Computed values

Task: estimate the HSE06 + spin-orbit coupling result for Ca5Ga2Sb6 (space group Pbam).
Answer: undoped a-axis Seebeck coefficient at 300 K 53 μV/K, undoped a-axis Seebeck coefficient at 600 K 68 μV/K, undoped a-axis Seebeck coefficient at 900 K 60 μV/K, intrinsic b-axis thermopower at 300 K -407 μV/K, intrinsic b-axis thermopower at 600 K -257 μV/K and intrinsic b-axis thermopower at 900 K -197 μV/K

Q: What does RPBE give for AlBr3 (space group P21/c) (remark: it relaxed far from the starting structure)?
A: The lattice parameter a is 8.396 angstrom, the lattice constant b is 9.325 angstrom, the c lattice constant is 11.697 angstrom and the β angle is 96.95 degrees.

Q: What does PBEsol + spin-orbit coupling give for TiTaC2 (space group R-3m, rhombohedral)?
A: The energy below which phonons contribute half of the electrical resistivity at 77 K is 18 meV.

Task: estimate the DFT (LDA) result for Ga5AlP4Sb2 (space group Pmm2) (remark: doubtful: it includes the strain energy of another functional's geometry).
Answer: E_f -0.29 eV atom⁻¹